Li3VO4·6H2O (space group R3), holes by r2SCAN + SOC (remark: The holes are so heavy that they may hop rather than move in bands, which the calculation assumes) → S (900 K, doping 1e+18 cm⁻³) 881 μV K⁻¹, S (900 K, doping 1e+19 cm⁻³) 683 μV K⁻¹, S (900 K, doping 1e+20 cm⁻³) 484 μV K⁻¹, S (900 K, doping 1e+21 cm⁻³) 284 μV K⁻¹
Fr2LuAgBr6 (space group Fm-3m), uniaxial strain ∥ [110]: +0.75% by r2SCAN+D3(BJ)-ATM → volume per atom 35 Å^3/atom
amorphous Si30.6Ca10.5Al2.6O18N38.3 by r2SCAN+rVV10 (remark: a learned potential made the glass; this method failed its lab check; its conductivities tend to be low) → thermal conductivity (Allen-Feldman, 300 K) 1.01 W/(m K), α(300 K) 0.502 mm²/s
Cu4NiSi2S7 (space group P1), T/K = 600 by r²SCAN → phonon thermal conductivity in the a direction inside one 100 nm grain 1.5 W/(m K), single-grain lattice thermal conductivity κl (b axis, 100 nm grain) 1.4 W/(m K), grain-interior phonon thermal conductivity parallel to c at 100 nm grain size 1.4 W/(m K)
LuNiC2 (space group Amm2) by optB86b-vdW → volume per atom 11 Å^3/atom
diniobium pentoxide (space group C2/m), point defect He_i by r²SCAN → interstitial helium binding energy -0.13 eV, excess volume of the cell with one added He atom over the pristine cell -0.7 Å3, change in total magnetization of the cell upon insertion of one He atom 0.00 Bohr magnetons
silver metatitanate (space group C2/c) by r²SCAN (remark: has imaginary modes) → minimum phonon frequency (negative if imaginary) -23 cm-1, max. phonon frequency 738 cm-1
amorphous Zn67Ga33 oxide by r2SCAN+rVV10 (remark: a learned potential made the glass) → constant-volume specific heat (harmonic approximation, 100 K) 0.229 J/(g K), constant-volume specific heat (harmonic approximation, 150 K) 0.326 J/(g K), constant-volume specific heat (harmonic approximation, 200 K) 0.400 J/(g K), constant-volume specific heat (harmonic approximation, 250 K) 0.455 J/(g K), constant-volume specific heat (harmonic approximation, 300 K) 0.494 J/(g K), constant-volume specific heat (harmonic approximation, 400 K) 0.544 J/(g K)